[r2SCANh] cubic NNbSe (space group P2₁3): magnetic moment = 0.00 μ_B/atom
[PBEsol] hexagonal Au₅Ca (space group P6/mmm): crystallographic density D_x = 14.10 g/cc, Fermi-level density of states = 0.30 per eV per atom
[PBE] rock-salt ClLi: electron band mass = 0.47 m_e
[r2SCAN+rVV10] monoclinic F₃OPa (space group C2/m): magnetic moment = 0.00 μ_B/atom